First-principles data

r²SCAN gives stillwellite-type barium borophosphate a one-dimensional rms displacement of Ba atoms at 0 K of 0.037 Å, a one-dimensional rms displacement of B atoms at 0 K of 0.051 Å, a one-dimensional rms displacement of P atoms at 0 K of 0.041 Å and a one-dimensional rms displacement of O atoms at 0 K of 0.059 Å.